DFT results

Q: What does r2SCAN+rVV10 give for C12H33F12N6NaO12Si2 (P-1)?
A: The field gradient Vzz (Na) is 0.63 ×10²¹ V/m², the field gradient's asymmetry (Na) is 0.83, the quadrupole coupling size (Na) is 1.57 MHz, the highest NQR line (Na) is 0.872 MHz, the field gradient Vzz (Si) is -0.21 ×10²¹ V/m² and the field gradient's asymmetry (Si) is 0.74.

Q: What does r2SCAN+U give for CsCr2TiO8 (C2/m)?
A: The site moments (Cr) is 0.39 μB and the site moments (Ti) is 0.19 μB.